Computed values

With PBEsol+DMFT, we obtain for tetragonal VCr₂CoRh₄ (I4/mmm) (at 6 GPa) an electronic specific heat coefficient of 57.648 mJ/(mol K²).

With PBEsol+DMFT, we obtain for tetragonal Y₂PdZn (P4/mmm) an electronic specific heat coefficient of 5.180 mJ/(mol K²).

Calculations on orthorhombic NiCu (Pmma) with PBEsol+DMFT yield an electronic specific heat coefficient of 8.734 mJ/(mol K²).

With PBEsol+DMFT, we obtain for tetragonal Mo₂CrPtN (P4/mmm) an electronic specific heat coefficient of 16.005 mJ/(mol K²).